Zn₄Pd₃Co (P4/mmm); DFT (r2SCAN); Co 3d orbital occupancy per atom 7.9; centroid of the occupied Co 3d PDOS (E_F = 0) -2.48 eV; Pd 4d orbital occupancy per atom 9.6; centroid of the occupied Pd 4d PDOS (E_F = 0) -3.38 eV; Zn 3d orbital occupancy per atom 10; centroid of the occupied Zn 3d PDOS (E_F = 0) -7.54 eV
La5IrIn2 (Pbam); DFT (r2SCAN); In 5s orbital occupancy per atom 1.2; centroid of the occupied In 5s PDOS (E_F = 0) -5.16 eV; In 5p orbital occupancy per atom 2.2; centroid of the occupied In 5p PDOS (E_F = 0) -1.02 eV
Cr₂PdRbO₈ (P-3); DFT (r2SCAN); O 2p orbital occupancy per atom 4.7; occupied O 2p band centre relative to the VBM -3.42 eV
Pd2PtAs (Cmcm); DFT (r2SCAN); As 4p orbital occupancy per atom 3.4; centroid of the occupied As 4p PDOS (E_F = 0) -5.55 eV
Sc4GaGeN (Cmcm); DFT (r2SCAN); Ge 4s orbital occupancy per atom 1.5; centroid of the occupied Ge 4s PDOS (E_F = 0) -8.75 eV; Ge 4p orbital occupancy per atom 3.5; centroid of the occupied Ge 4p PDOS (E_F = 0) -2.37 eV; N 2p orbital occupancy per atom 4.2; centroid of the occupied N 2p PDOS (E_F = 0) -4.59 eV
RuPuSb (P-62m); DFT (r2SCAN); Pu 6d orbital occupancy per atom 2.5; Pu 5f orbital occupancy per atom 5.3; centroid of the occupied Pu 5f PDOS (E_F = 0) -1.28 eV; Ru 4d orbital occupancy per atom 7.4; centroid of the occupied Ru 4d PDOS (E_F = 0) -2.17 eV; Sb 5s orbital occupancy per atom 1.3
CdBaK₂As₂ (Pmc2₁); r²SCAN+rVV10; K 3p orbital occupancy per atom 6.0; occupied K 3p band centre relative to the VBM -14.81 eV; Ba 5p orbital occupancy per atom 6.0; occupied Ba 5p band centre relative to the VBM -12.99 eV; Cd 4d orbital occupancy per atom 10; occupied Cd 4d band centre relative to the VBM -8.43 eV
HfTeS (C2/m); r²SCAN+rVV10; Hf 5d orbital occupancy per atom 2.7; Te 5s orbital occupancy per atom 1.8; centroid of the occupied Te 5s PDOS (E_F = 0) -11.22 eV; Te 5p orbital occupancy per atom 4.3; centroid of the occupied Te 5p PDOS (E_F = 0) -2.69 eV; S 3p orbital occupancy per atom 4.6
C₁₀H₁₄CuIS₂ (C2/m); r²SCAN+rVV10; Cu 3d orbital occupancy per atom 9.8; occupied Cu 3d band centre relative to the VBM -1.33 eV; C 2p orbital occupancy per atom 3.1; H 1s orbital occupancy per atom 0.7; occupied H 1s band centre relative to the VBM -6.40 eV; S 3p orbital occupancy per atom 4.1
Sn₄Cu₄YLa (P4mm); DFT (r2SCAN); La 5d orbital occupancy per atom 2.3; centroid of the occupied La 5d PDOS (E_F = 0) -2.35 eV; La 4f orbital occupancy per atom 0.2; centroid of the occupied La 4f PDOS (E_F = 0) -1.58 eV; Y 4d orbital occupancy per atom 2.1; centroid of the occupied Y 4d PDOS (E_F = 0) -2.23 eV
RhSrTeO₆ (P312); DFT (r2SCAN); Rh 4d orbital occupancy per atom 6.9; occupied Rh 4d band centre relative to the VBM -3.24 eV; Te 5s orbital occupancy per atom 0.8; occupied Te 5s band centre relative to the VBM -10.13 eV; Te 5p orbital occupancy per atom 1.2; occupied Te 5p band centre relative to the VBM -6.24 eV
KC₂O₂N₇ (P2₁/c); DFT (r2SCAN); K 3p orbital occupancy per atom 6.0; occupied K 3p band centre relative to the VBM -11.59 eV; C 2p orbital occupancy per atom 2.1; occupied C 2p band centre relative to the VBM -5.69 eV; O 2p orbital occupancy per atom 4.4; occupied O 2p band centre relative to the VBM -3.60 eV
Ga₂CuBa₂ (C2/m); DFT (r2SCAN); Ga 4p orbital occupancy per atom 2.8; centroid of the occupied Ga 4p PDOS (E_F = 0) -1.69 eV
Bi₂BaF₈ (C2/m); DFT (r2SCAN); F 2p orbital occupancy per atom 5.7; occupied F 2p band centre relative to the VBM -2.79 eV
C₁₀H₁₂CoN₂O₆S (C2/c); r²SCAN+rVV10; C 2p orbital occupancy per atom 2.6; occupied C 2p band centre relative to the VBM -5.61 eV; O 2p orbital occupancy per atom 5.0; occupied O 2p band centre relative to the VBM -4.66 eV; S 3p orbital occupancy per atom 1.2; occupied S 3p band centre relative to the VBM -7.46 eV
Ni₂Sc₅Sb (I4/mcm); DFT (r2SCAN); Sc 3d orbital occupancy per atom 1.9; centroid of the occupied Sc 3d PDOS (E_F = 0) -1.62 eV; Ni 3d orbital occupancy per atom 8.9; centroid of the occupied Ni 3d PDOS (E_F = 0) -2.13 eV; Sb 5s orbital occupancy per atom 1.6; centroid of the occupied Sb 5s PDOS (E_F = 0) -10.18 eV